[r²SCAN+rVV10] Al1 Cs10 O5 in Pnnm, No. 58: average partial charge on cesium by Bader partitioning = 0.55 e, average partial charge on aluminum by Bader partitioning = 2.52 e, average partial charge on oxygen by Bader partitioning = -1.56 e